r²SCAN run on Ca2SiS4 in Fd-3m finished: cell volume = 1258 Å³, number of formula units Z = 8
r²SCAN+D3(BJ) run on C7H5N3O6 in P-1 (remark: doubtful: the cell isn't fully relaxed) finished: cell volume = 426.8 Å³, number of atoms in the cell = 42
GGA-PBEsol run on FeRh4ZnCd2 in P4/mmm (remark: not the ground state) finished: cell volume = 116.7 Å³, number of formula units Z = 1, volume per atom = 14.59 Å³
HISS run on SrPb2SiCl2 in C2/m finished: cell volume (Z = 2) = 389.6 Å³, volume per atom = 32.47 Å³
r²SCAN run on aluminium phosphate in Cmcm finished: cell volume = 231.8 Å³, number of atoms in the cell = 24
r²SCAN run on CoTeSe in P213 finished: cell volume (Z = 4) = 231.5 Å³
r²SCAN run on Nd2Mg3O2Br8 in P-3m1 finished: cell volume (Z = 1) = 400.4 Å³, volume per atom = 26.69 Å³
SCAN+rVV10 run on Tl2Ga2Se3Te in R3m finished: cell volume (hexagonal axes) = 695.2 Å³, number of atoms in the cell = 24
PET-OMAD-S (machine-learned potential) run on In3Ga5P2As6 in R3m finished: cell volume (hexagonal axes, 48 atoms) = 1156 Å³
r²SCAN run on Ga7Al5 in C2/m finished: cell volume = 404.4 Å³, number of atoms in the cell = 24
HSE06 run on AlGaS3 in Pmm2 finished: cell volume = 222.0 Å³, number of atoms in the cell = 10
SevenNet-l3i5 (machine-learned potential) run on CsCl-type LiAg finished: cell volume (2 atoms) = 32.36 Å³, volume per atom = 16.18 Å³
r²SCANh run on Ga4Al2P4S3 in Cmc21 finished: cell volume = 1098 Å³, number of formula units Z = 4
GGA-PBE run on CdFe2Sb2P6O24 in R-3 finished: cell volume (hexagonal axes, Z = 3) = 1385 Å³, volume per atom = 13.19 Å³
r²SCAN run on Y3Pd4Ge4 in Immm finished: cell volume (Z = 2) = 410.5 Å³, volume per atom = 18.66 Å³
r²SCAN+U run on CaTi4O8 in P-1 finished: cell volume (13 atoms) = 173.0 Å³
r²SCAN run on Ag2InAsS4 in Fmm2 finished: cell volume (32 atoms) = 745.6 Å³
r²SCAN+U run on Fe9MoO16 in P3m1 finished: cell volume (Z = 1) = 285.2 Å³
r²SCAN+rVV10 run on SiSe2 in I-42d finished: cell volume (Z = 4) = 306.8 Å³
r²SCAN run on NaTi2W2N5 in R-3m finished: cell volume (hexagonal axes, Z = 3) = 303.6 Å³
LDA run on C6H18B3Cl6N3Pb3 in R3c finished: cell volume (hexagonal axes) = 3031 Å³, number of atoms in the cell = 234, volume per atom = 12.95 Å³
PET-MAD-S 1.6 (machine-learned potential) run on Fr2MgZnI6 in P-3m1 finished: cell volume = 411.2 Å³, number of formula units Z = 1
rVV10 run on C4H3P3 in Pc finished: cell volume (20 atoms) = 304.5 Å³
HSEsol run on Ba2YO3F in P4/nmm finished: cell volume = 252.2 Å³, number of atoms in the cell = 14
r²SCAN run on ScHfGe in I4/mmm finished: cell volume = 243.7 Å³, number of atoms in the cell = 12
PET-OMat-S (machine-learned potential) run on ZnGe2 in Fm-3m finished: cell volume = 237.7 Å³, number of atoms in the cell = 12
r²SCAN run on Mg3BPb in Pm-3m finished: cell volume (5 atoms) = 100.2 Å³
HSE06 run on TmWB4 in Pbam finished: cell volume (24 atoms) = 247.0 Å³
MACE-MPA-0 (machine-learned potential) run on RuIr in P-3m1 finished: cell volume = 56.53 Å³, number of atoms in the cell = 4
r²SCAN run on SrAs2P in P-1 finished: cell volume = 195.6 Å³, number of atoms in the cell = 8
HSE03 run on YZnNiGe2 in F222 finished: cell volume = 337.4 Å³, number of formula units Z = 4
HSE06 run on CdZnTe2 in Pmm2 finished: cell volume = 384.9 Å³, number of atoms in the cell = 12